{"compound": "CsNiAsO4", "space_group": "R-3, #148", "method": "r²SCAN+U", "magnetic moment per formula unit [μB]": 0.00}
{"compound": "RhZn3As3", "space_group": "Pca21, #29", "method": "r²SCAN+rVV10", "magnetic moment [μB per formula unit]": 0.00}
{"compound": "D022 VNi3", "space_group": "I4/mmm, #139", "method": "BLYP", "total magnetic moment per formula unit [μB]": 0.00}
{"compound": "SrCu2S2", "space_group": "Fmmm", "method": "r²SCAN", "magnetic moment per formula unit [μB]": 0.00}
{"compound": "Y2CuSi", "space_group": "R3m, #160", "method": "r²SCAN+rVV10", "total spin moment [μB/formula unit]": 0.09}
{"compound": "Cu2SiS3", "space_group": "Cmc21, #36", "method": "HSE06", "magnetic moment per formula unit [μB]": 0.00}
{"compound": "FeRh4AuGa2", "space_group": "P4/mmm, #123", "method": "LDA", "remark": "another spin order may be lower", "total spin moment [μB/formula unit]": 4.54}
{"compound": "kappa-phase Zr9Mo4Co", "method": "PBE", "total magnetic moment [μB per formula unit]": 0.00}
{"compound": "K2LiGaP2", "space_group": "Ibam, #72", "method": "PBE", "total magnetic moment [μB per formula unit]": 0.00}
{"compound": "NaMgCoF6", "space_group": "C2, #5", "method": "r²SCAN", "remark": "another spin order may be lower", "total magnetic moment [μB per formula unit]": 1.33}
{"compound": "HfAl4C4", "space_group": "P63mc, #186", "method": "r²SCAN", "magnetic moment per formula unit [μB]": 0.00}
{"compound": "NbCoNiAl", "space_group": "F-43m, #216", "method": "PBEsol", "remark": "other calculations of this phase find no net moment", "magnetic moment [μB per formula unit]": 0.72}
{"compound": "Hf3B4Bi", "space_group": "P-6m2, #187", "method": "r²SCAN", "net moment [μB/formula unit]": 0.00}
{"compound": "Ba4Y2Fe2O11", "space_group": "Pmc21, #26", "method": "r²SCAN+U", "total spin moment [μB/formula unit]": 0.00}
{"compound": "Cs3RbRu2O8", "space_group": "P-3m1", "method": "r²SCAN", "total magnetic moment per formula unit [μB]": 0.00}
{"compound": "AlB2-type CrB2", "method": "PBE", "remark": "other calculations of this phase find no net moment", "net magnetic moment [μB per formula unit]": 1.33}
{"compound": "Sr8Ca8Y7Ru8O45(BO3)", "space_group": "P1, #1", "method": "r²SCAN", "total spin moment [μB/formula unit]": 0.00}
{"compound": "ZrIn", "space_group": "P4/mmm", "method": "r²SCAN", "net magnetic moment [μB per formula unit]": 0.00}
{"compound": "GdZn3N3", "space_group": "P63/mmc", "method": "r²SCAN", "net magnetic moment [μB/formula unit]": 0.00}
{"compound": "ZrNbNi6", "space_group": "P4/mmm, #123", "method": "r²SCAN", "magnetic moment per formula unit [μB]": 0.90}
{"compound": "Zn2SnO4", "space_group": "R-3", "method": "r²SCAN", "net magnetic moment [μB per formula unit]": 0.00}
{"compound": "KCu4As2", "space_group": "R-3m, #166", "method": "PBE", "net magnetic moment [μB/formula unit]": 0.00}
{"compound": "Sr6RhPt", "space_group": "P-31c", "method": "r²SCAN", "magnetic moment [μB per formula unit]": 0.00}
{"compound": "Na4Fe5O10", "space_group": "P1, #1", "method": "r²SCAN+U", "remark": "the magnetic order is undecided", "magnetic moment [μB/formula unit]": 0.00}
{"compound": "Nb2Co3B2", "space_group": "C2/m", "method": "r²SCAN", "total spin moment [μB per formula unit]": 0.00}
{"compound": "Hg4Sn23", "space_group": "I-43m, #217", "method": "r²SCAN+rVV10", "total magnetic moment [μB/formula unit]": 0.00}
{"compound": "NaLi2CrO4", "space_group": "I-42m, #121", "method": "HSE06", "remark": "other calculations of this phase find no net moment", "magnetic moment [μB/formula unit]": 1.00}
{"compound": "CdSiAs2", "space_group": "Pna21, #33", "method": "r²SCAN", "magnetic moment per formula unit [μB]": 0.00}
{"compound": "ceria (CeO2)", "method": "r²SCAN", "magnetic moment per formula unit [μB]": 0.00}
{"compound": "Ba3MgGeN4", "space_group": "Pnna, #52", "method": "r²SCAN", "net moment per formula unit [μB]": 0.00}
{"compound": "CuV2O5", "space_group": "P-1, #2", "method": "r²SCAN+U", "net magnetic moment [μB/formula unit]": 1.00}
{"compound": "MgInAsTe", "space_group": "Pmn21, #31", "method": "r²SCANh", "magnetic moment [μB per formula unit]": 0.00}